Calculated properties

(131) Er3GaS6 surface (Cmc21); r²SCAN+rVV10; surface energy per unit area: 0.86 J/m²
(0001) Ga2SiS2 surface (P-3m1); r²SCAN+D4; surface energy per unit area: 0.12 J/m²